DFT results

Cr2NiO3 (space group P-3m1) / DFT (LDA) / magnetic moment: 0.00 μB per formula unit
ZnGa2GeAs4 (space group I-42m) / HSE06+D3 / magnetic moment: 0.00 μB per formula unit
Be6Al2O9 (space group Cm) / r2SCAN+U / magnetic moment: 0.00 μB per formula unit
Mn3WO6 (space group P-1) / PBE+U / magnetic moment: 0.00 μB per formula unit